Computed values

r2SCAN predicts that V$_{11}$As$_{12}$ (space group R-3, rhombohedral) has a net magnetic moment of 6.94 μB per formula unit. r2SCAN predicts that Fe$_{2}$MnO$_{4}$ (space group R3m, rhombohedral) has a total magnetic moment of 4.82 μB per formula unit. r2SCAN predicts that NdLi$_{3}$Se$_{3}$ (space group R-3, rhombohedral) (remark: 4f moments left out) has a magnetic moment of 0.00 μB per formula unit. r2SCAN gives MnScP (space group Pnma, orthorhombic) a net magnetisation of 2.98 μB per formula unit. r2SCAN gives Au$_{4}$Pt$_{3}$Ni (space group R-3m, rhombohedral) (remark: doubtful; another spin order may be lower) a total magnetic moment of 0.98 μB/formula unit. HSE06 gives B$_{2}$O$_{3}$ (space group P3$_{2}$, trigonal) a total spin moment per formula unit of 0.00 μB. r2SCAN+rVV10 gives BiAs (space group R-3m, rhombohedral) a total spin moment of 0.00 μB per formula unit. r2SCAN+rVV10 predicts that MoSr$_{24}$Si$_{7}$O$_{7}$N (space group P1, triclinic) has a total spin moment of 3.00 μB/formula unit.